{"formula": "Heusler LuAu₂In", "xc": "r²SCAN", "cell volume (16 atoms) [Å³]": 323.2}
{"formula": "AgAlSnS₄", "sg": "#82", "xc": "LDA", "cell volume [Å³]": 312.2, "number of formula units Z": 2}
{"formula": "Ni₆Al₃Si", "sg": "#11", "xc": "r²SCAN", "volume of the unit cell (20 atoms) [Å³]": 225.0, "volume per atom [Å³]": 11.25}
{"formula": "Ta₂Nb₂Cr₆CoNi", "sg": "#10", "xc": "r²SCAN", "remark": "doubtful: the cells may be in different spin or electronic states, so their differences needn't come from the stated change", "volume of the conventional unit cell [Å³]": 160.4, "number of formula units Z": 1}
{"formula": "KAsSe₂", "sg": "#9", "xc": "r²SCAN+rVV10", "unit-cell volume (Z = 8) [Å³]": 968.3}
{"formula": "Au₂BeZn₂", "sg": "#187", "xc": "PBE", "unit-cell volume (5 atoms) [Å³]": 78.30}
{"formula": "LiTiPtAl", "sg": "F-43m", "xc": "MACE-MPA-0 (machine-learned potential)", "conventional cell volume [Å³]": 231.4, "number of atoms in the cell": 16}
{"formula": "Sc₅Ni₄Zn", "sg": "#123", "xc": "r²SCAN", "conventional cell volume (10 atoms) [Å³]": 161.5}
{"formula": "FeB", "sg": "Cmcm", "xc": "PET-OMat-S (machine-learned potential)", "unit cell volume (Z = 4) [Å³]": 63.74}
{"formula": "WSiC2", "sg": "P3m1", "xc": "PBEsol", "volume of the conventional unit cell [Å³]": 46.10, "number of formula units Z": 1}
{"formula": "Ti₆PdSn", "sg": "#143", "xc": "r²SCAN+D3(BJ)", "cell volume V [Å³]": 397.2, "number of atoms in the cell": 24}
{"formula": "CdZn₃Te₄", "sg": "#156", "xc": "SevenNet-l3i5 (machine-learned potential)", "unit cell volume [Å³]": 250.5, "number of formula units Z": 1, "volume per atom [Å³]": 31.31}
{"formula": "IrVO₃", "sg": "#6", "xc": "r²SCAN+U", "cell volume [Å³]": 852.8, "number of formula units Z": 16}
{"formula": "Pt₈Ag", "sg": "#162", "xc": "r²SCAN", "volume of the conventional unit cell [Å³]": 139.0, "number of formula units Z": 1}
{"formula": "post-perovskite CaPtO₃", "xc": "revPBE", "unit cell volume (Z = 4) [Å³]": 241.2}
{"formula": "InGa₃Te₃S", "sg": "#156", "xc": "rVV10", "unit cell volume (8 atoms) [Å³]": 245.3}
{"formula": "Hf₃Tl₂C₂", "sg": "#12", "xc": "r²SCAN", "volume of the conventional unit cell (Z = 2) [Å³]": 244.6}
{"formula": "V₃Mo₃Sn₂", "sg": "#148", "xc": "r²SCAN", "unit-cell volume (hexagonal axes) [Å³]": 754.5, "number of formula units Z": 6}
{"formula": "GaAl4As4P", "sg": "I-4", "xc": "PBEsol", "unit cell volume [Å³]": 447.2, "number of formula units Z": 2}
{"formula": "Ge₂Sb₂Te₅", "sg": "#8", "xc": "PET-OMat-S (machine-learned potential)", "conventional cell volume (18 atoms) [Å³]": 581.0}
{"formula": "wurtzite AlAs", "xc": "CHGNet 0.3.0 (machine-learned potential)", "cell volume V (4 atoms) [Å³]": 94.27}
{"formula": "M'-YTaO₄", "sg": "#13", "xc": "SevenNet-0+D3(BJ) (machine-learned potential)", "cell volume V [Å³]": 149.0, "number of formula units Z": 2}
{"formula": "Mo₃ReSi₈", "sg": "#154", "xc": "r²SCAN", "unit cell volume (36 atoms) [Å³]": 476.6}
{"formula": "Zr₂AuZn", "sg": "#47", "xc": "PBEsol", "conventional cell volume [Å³]": 73.47, "number of formula units Z": 1}